Compound; Symmetry; Case; Theory; Remark; Result; experimental value
(110) ScTi4In5 surface; P4/mmm, #123; 8.5 Å thick film; PBEsol+DMFT; -; electronic specific-heat coefficient γ 52.51 mJ/(mol K²); -
ordered Hf0.5Ti0.5C; R-3m, #166; -; PET-MAD, by thermodynamic integration; -; "uMLIP-predicted melting point 3285 K; uMLIP-predicted latent heat of melting 136.2 kJ/mol; volume change on fusion calculated with a universal interatomic potential 12.8 %"; -
RbAuI3; C2/m, #12; -; r2SCAN+rVV10; -; "vibrational entropy at 50 K 84.0 J/(mol K); vibrational entropy at 100 K 154.5 J/(mol K); vibrational entropy at 200 K 236.0 J/(mol K); vibrational entropy at 298 K 284.5 J/(mol K); vibrational entropy at 600 K 371.0 J/(mol K); vibrational entropy at 1000 K 434.5 J/(mol K)"; -
TiSn2NbTe8; P3m1, #156; -; PBEsol+DMFT; -; electronic specific-heat coefficient γ 20.58 mJ/(mol K²); -
HfMn4Zn; F-43m; -; PBEsol+DMFT; -; electronic specific-heat coefficient γ 27.012 mJ/(mol K²); -
ordered Ta1.5Nb0.5Fe; P4/mmm, #123; -; DFT-r2SCAN; -; "E_hull 72 meV/atom; energy of cohesion 6.60 eV per atom; N(E_F) 0.69 per eV per atom; Sommerfeld parameter γ from the bare DOS at E_F 4.86 mJ/(mol K²); density 13.18 g cm⁻³; spin-orbit-corrected formation energy per atom -0.003 eV per atom"; -
B19 MoIr; Pmma; -; PBEsol+DMFT; -; electronic specific-heat coefficient γ 3.460 mJ/(mol K²); -
LaAgOS; P4/nmm, #129; -; DFT-r2SCAN; -; "molar heat capacity at constant volume at 50 K 32.0 J/(mol K); molar heat capacity at constant volume at 100 K 58.8 J/(mol K); molar heat capacity at constant volume at 200 K 82.4 J/(mol K); molar heat capacity at constant volume at 298 K 90.8 J/(mol K); molar heat capacity at constant volume at 600 K 97.2 J/(mol K); molar heat capacity at constant volume at 1000 K 98.8 J/(mol K)"; -
SrIrNiBiSb; P4/nmm, #129; -; PBEsol+DMFT; -; electronic specific-heat coefficient γ 10.110 mJ/(mol K²); -
BaCuInS3; Cmcm, #63; -; r2SCAN, harmonic; -; "upper-to-lower edge frequency ratio of the lowest phonon band gap (r2SCAN, 1 if no gap) 1; E_ZPE (r2SCAN) 28.8 meV/atom; DFT (r2SCAN) vibrational entropy at T = 298 K 220.8 J/(mol K)"; -
Mn4GaGe3; R3, #146; -; PBEsol+DMFT; -; electronic specific-heat coefficient γ 84.16 mJ/(mol K²); -
W2RhAg; P4/mmm, #123; -; PBEsol+DMFT; -; electronic specific-heat coefficient γ 10.068 mJ/(mol K²); -
K2CdP2O7; C2/c, #15; -; DFT-r2SCAN; -; "vibrational entropy at 50 K 25 J/(mol K); vibrational entropy at 100 K 82 J/(mol K); vibrational entropy at 200 K 182 J/(mol K); vibrational entropy at 298 K 260 J/(mol K); vibrational entropy at 600 K 428 J/(mol K); vibrational entropy at 1000 K 569 J/(mol K)"; -
Zr4Al2CN; P-3m1, #164; -; DFT-r2SCAN; -; "E_hull 77 meV/atom; energy of cohesion 6.26 eV per atom; N(E_F) 0.43 per eV per atom; Sommerfeld parameter γ from the bare DOS at E_F 8.08 mJ/(mol K²); density 5.47 g cm⁻³"; -
Sr2CaRuO6; Fm-3m, #225; -; PBEsol+DMFT; not the ground state; electronic specific-heat coefficient γ 49.18 mJ/(mol K²); -
L21 Pd2ZrIn; -; -; DFT-r2SCAN; -; "molar heat capacity at constant volume at 50 K 47.6 J/(mol K); molar heat capacity at constant volume at 100 K 78.8 J/(mol K); molar heat capacity at constant volume at 200 K 93.6 J/(mol K); molar heat capacity at constant volume at 298 K 96.8 J/(mol K); molar heat capacity at constant volume at 600 K 99.2 J/(mol K); molar heat capacity at constant volume at 1000 K 99.6 J/(mol K)"; -
MoMn2Al; P4/mmm, #123; -; PBEsol+DMFT; -; electronic specific-heat coefficient γ 15.452 mJ/(mol K²); -
Y4Rh2InGe4; C2/m; -; DFT-r2SCAN; -; "E_hull 0.0 meV/atom; energy of cohesion 5.09 eV per atom; N(E_F) 0.54 per eV per atom; Sommerfeld parameter γ from the bare DOS at E_F 14.1 mJ/(mol K²); density 7.12 g cm⁻³"; -
CaRhPdAl5; Imm2, #44; -; DFT-r2SCAN; -; "E_hull 77 meV/atom; energy of cohesion 4.38 eV per atom; N(E_F) 0.43 per eV per atom; Sommerfeld parameter γ from the bare DOS at E_F 8.00 mJ/(mol K²); density 4.43 g cm⁻³"; -
CrGe; Amm2, #38; -; DFT-r2SCAN; -; "E_hull 57 meV/atom; energy of cohesion 3.64 eV per atom; N(E_F) 0.55 per eV per atom; Sommerfeld parameter γ from the bare DOS at E_F 2.60 mJ/(mol K²); density 6.39 g cm⁻³"; -
Ba3Si23; Pm-3n, #223; -; DFT-r2SCAN; -; "E_hull 54 meV/atom; energy of cohesion 4.47 eV per atom; N(E_F) 0.45 per eV per atom; Sommerfeld parameter γ from the bare DOS at E_F 27.8 mJ/(mol K²); density 3.25 g cm⁻³"; -
Na2InAlTe4; I-4; -; r2SCAN, harmonic; -; "upper-to-lower edge frequency ratio of the lowest phonon band gap (r2SCAN, 1 if no gap) 1.09; E_ZPE (r2SCAN) 23.7 meV/atom; DFT (r2SCAN) vibrational entropy at T = 298 K 354.4 J/(mol K)"; -
La3Ru2Al3; C2/m, #12; -; PBEsol+DMFT; -; electronic specific-heat coefficient γ 12.720 mJ/(mol K²); -
Sc4Pt2ZnGa; R-3m, #166; -; DFT-r2SCAN; -; "E_hull 29 meV/atom; energy of cohesion 4.91 eV per atom; N(E_F) 0.44 per eV per atom; Sommerfeld parameter γ from the bare DOS at E_F 8.40 mJ/(mol K²); density 8.10 g cm⁻³; spin-orbit-corrected formation energy per atom -0.929 eV per atom"; -
CaBi3S6; P21/m, #11; -; r2SCAN+rVV10; -; "E_hull 101 meV/atom; energy of cohesion 3.57 eV per atom; N(E_F) 0.33 per eV per atom; Sommerfeld parameter γ from the bare DOS at E_F 7.7 mJ/(mol K²); density 5.69 g cm⁻³; spin-orbit-corrected formation energy per atom -0.638 eV per atom"; -
Li3PuTi2Se6; C2/m, #12; -; DFT-r2SCAN; -; "E_hull 33 meV/atom; energy of cohesion 4.21 eV per atom; N(E_F) 0.17 per eV per atom; Sommerfeld parameter γ from the bare DOS at E_F 4.7 mJ/(mol K²); density 5.54 g cm⁻³; spin-orbit-corrected formation energy per atom -1.498 eV per atom"; -
MoNi3; Pm-3n, #223; -; DFT-r2SCAN; -; "lowest ω_opt(Γ) (< 0 if imaginary) 105.9 cm^-1; mean coefficient of linear thermal expansion at T = 300 K 9.579 ×10⁻⁶ K⁻¹; Grüneisen parameter at 300 K 2.200; constant-pressure heat capacity at 300 K 93.96 J/(mol K); entropy at 298.15 K 125.36 J/(mol K)"; -
Ti4AgIn; Cmmm, #65; element: Ti; a learned potential, harmonic, at constant volume, without any electrons' part, on a structure that the potential relaxed and DFT didn't; -; constant-volume heat capacity C_V at 298 K (MLIP, harmonic approximation) 139.8 J/(mol K); -
YCoAl2; Cmcm; -; DFT-r2SCAN; -; "vibrational entropy at 50 K 7.2 J/(mol K); vibrational entropy at 100 K 30.8 J/(mol K); vibrational entropy at 200 K 77.6 J/(mol K); vibrational entropy at 298 K 112.0 J/(mol K); vibrational entropy at 600 K 178.4 J/(mol K); vibrational entropy at 1000 K 228.4 J/(mol K)"; -
Ti2AlN; P63/mmc; -; PBEsol+DMFT; -; electronic specific-heat coefficient γ 5.616 mJ/(mol K²); Sommerfeld coefficient = 5.92 mJ/(mol K²) (MAX phase, low-temperature heat capacity)
Mo3Ga8; C2/m, #12; -; DFT-r2SCAN; -; "E_hull 31 meV/atom; energy of cohesion 3.75 eV per atom; N(E_F) 0.05 per eV per atom; Sommerfeld parameter γ from the bare DOS at E_F 1.4 mJ/(mol K²); density 8.49 g cm⁻³"; -
Ca4Ag5Si3; Cm, #8; -; DFT-r2SCAN; -; "E_hull 8 meV/atom; energy of cohesion 3.45 eV per atom; N(E_F) 0.34 per eV per atom; Sommerfeld parameter γ from the bare DOS at E_F 9.7 mJ/(mol K²); density 5.12 g cm⁻³"; -